DFT results

tetragonal TiSrO$_3$(001) surface (#140) by r2SCAN meta-GGA => adsorption energy of whole CH4 in r2SCAN -0.27 eV
Pr2C2I (C2/c), (100) surface by r2SCAN meta-GGA => adsorption energy of whole CH4 in r2SCAN -0.23 eV